Calculated properties

When ScAl(BO<sub>3</sub>)<sub>2</sub> [R-3] is calculated with r2SCAN, the lattice contribution to the thermal conductivity along a at room temperature (Boltzmann transport, r2SCAN functional) is 22.80 W/mK, the phonon thermal conductivity along b at room temperature from r²SCAN Boltzmann transport calculations is 22.80 W/mK, the c-axis lattice thermal conductivity at room temperature from the Boltzmann transport equation with r2SCAN is 19.77 W/mK, the phonon MFP at 50% of cumulative κ<sub>L</sub> at room temperature from the Boltzmann transport equation with r2SCAN is 44.8 nm, the isotope-pure κ<sub>ph</sub> at room temperature, averaged over directions (BTE, r2SCAN) is 21.98 W/mK and the proportion of heat-carrying phonon scattering due to four-phonon interactions in an r2SCAN BTE calculation at room temperature is 3.1 %.
When the (110) surface of Er2RuIr [Fm-3m] is calculated with r2SCAN, the surface energy is 1.88 J m⁻².